* Re₂Si₂V in P4/mmm, No. 123: r²SCAN (remark: the magnetic order is undecided) magnetic moment 0.06 μB per formula unit
* ytterbium selenite fluoride in P2₁/c, No. 14: r²SCAN total magnetic moment 1.00 μB per formula unit
* Co₃GePd₃Si₂ in P-62m, No. 189: r²SCAN net magnetic moment 0.00 μB per formula unit
* CoF₆Pt in R-3, No. 148: GGA-PBEsol magnetic moment 3.00 μB per formula unit
* Ba₂IrNbO₆ in Fm-3m, No. 225: HSE magnetic moment 0.00 μB/formula unit
* MgMnPd₆ in I4mm, No. 107: GGA-PBEsol magnetic moment 4.54 μB/formula unit
* vacancy-ordered double perovskite rubidium hexachlorotellurate: vdW-DF-cx magnetic moment 0.00 μB/formula unit
* rock-salt scandium antimonide in Fm-3m, No. 225: r²SCAN total spin moment per formula unit 0.00 μB
* Co₂KO₄Sc in P-3m1, No. 164: r2SCAN+rVV10 total spin moment 0.00 μB/formula unit
* iron metagermanate clinopyroxene: r2SCAN+U total spin moment 0.00 μB per formula unit
* Mn2CoAs2 in Ibam: r²SCAN magnetic moment 7.0 μB/formula unit
* sodium tetrafluoroaluminate in Cmcm, No. 63: r2SCAN+rVV10 total magnetic moment 0.00 μB/formula unit
* BiFI₂La in P-3m1, No. 164: r²SCAN total magnetic moment 0.00 μB/formula unit
* CoFePt₂ in Pmm2, No. 25: LDA (VWN) net moment 5.21 μB/formula unit
* CuGaTe₄Zn₂ in I-42m, No. 121: r²SCAN net magnetic moment 0.00 μB per formula unit
* Cu2CdGeTe3Se in Cm: HSE total magnetic moment per formula unit 0.00 μB
* Au₆Pd₄V₅ in C2/m, No. 12: r²SCAN magnetic moment 0.00 μB/formula unit
* Cu₂F₃HO in Pc, No. 7: r2SCANh total magnetic moment 0.00 μB per formula unit
* AgCoInPd in Pmmm, No. 47: rMS-RPBEl (remark: another spin order may be lower) total magnetic moment 1.71 μB/formula unit
* sodium orthoplumbate in Cmcm, No. 63: r²SCAN net magnetic moment 0.00 μB per formula unit
* trilithium hexafluoroaluminate in P2₁/c, No. 14: r²SCAN total magnetization per formula unit 0.00 Bohr magnetons
* BaMn₂PSb in Cmcm, No. 63: r²SCAN magnetic moment 0.00 μB/formula unit
* Heusler MnPd₂Sb in Fm-3m, No. 225: PBE+D2 total spin moment 4.27 μB/formula unit
* Fe₃SiTe₂ in P6₃/mmc, No. 194: HSE (remark: another spin order may be lower) total magnetic moment 7.80 μB per formula unit
* LiO₃Pa in Immm, No. 71: r2SCAN+rVV10 total magnetic moment 0.00 μB per formula unit
* Lu2Ni14As3 in R32: r²SCAN magnetic moment 2.3 μB per formula unit
* BrCsI₄La₂ in I4/mcm, No. 140: HSE06+D3 magnetic moment per formula unit 0.00 μB
* Co₄IrTa in F-43m, No. 216: LDA total spin moment per formula unit 3.44 μB
* CCl₂Cr₂ in R-3m, No. 166: r²SCAN magnetic moment per formula unit 0.00 μB
* InMg₄PSe₄ in Pmc2₁, No. 26: r2SCAN+rVV10 total magnetic moment 0.00 μB/formula unit
* AuCs₂NiO₄ in Amm2, No. 38: r2SCAN+U magnetic moment 0.00 μB/formula unit
* CsNaCaI3Br in Pmc21: r²SCAN total magnetic moment 0.00 μB/formula unit